Simulation summary

Within r2SCAN, intermetallic Pt3Cu7 (C2/m) is found to have a volume of the conventional unit cell (20 atoms) of 254.4 Å³.